First-principles data

Rb3Cu8S6 [C2/m]
functional: DFT-r2SCAN
unit cell volume (Z = 2): 652.8 Å³

CsRb2CoCl5 [I4/mcm, #140]
functional: r2SCAN+U+rVV10
unit cell volume: 1093 Å³
number of formula units Z: 4
volume per atom: 30.37 Å³

BaPbTi2O6 [Amm2, #38]
functional: DFT-r2SCAN
unit cell volume (20 atoms): 255.4 Å³
volume per atom: 12.77 Å³

AgI3 [C2, #5]
functional: r2SCAN+rVV10
unit cell volume (8 atoms): 295.8 Å³